Simulation summary

AcNiPuS4 (P-1)
functional: r²SCAN
formation energy per atom: -1.8 eV per atom

I4/m Zr5Te4(110) on P-3m1 MgCl2(0001)
functional: r2SCAN+rVV10
remark: this method failed a lab check: work of separation
work of separation per unit area: 0.22 J/m^2

Ni5Si (Pmmn)
functional: WC
remark: doubtful: it includes the strain energy of another functional's geometry
formation energy per atom: -0.3 eV per atom

Ba4Mo3O10 (C2/m)
functional: r2SCAN+U
B/G: 2.01
longitudinal acoustic velocity: 6.01 km/s
transverse wave speed c_T: 3.28 km/s
average speed of sound: 3.66 km/s
Debye temperature: 447 K
amorphous limit of the lattice thermal conductivity: 1.2 W m-1 K-1